DFT results

Compound, Symmetry, Theory, Remark, Result
trigonal CsBiCdBr6, No. 149, r2SCAN+rVV10, -, effective hole mass parallel to the ab plane 25 m₀; hole effective mass along [001] 30 m₀
monoclinic Ti5Cu2Ga5, No. 12, DFT-r2SCAN, "metallic, and in good metals electrons carry most of the heat", "Pugh ratio (K/G) 1.70; longitudinal acoustic velocity 5.86 km s⁻¹; transverse sound velocity 3.36 km s⁻¹; average elastic wave velocity vm 3.73 km s⁻¹; Debye temperature (ΘD) 449 K; κL,min 1.1 W/(m·K)"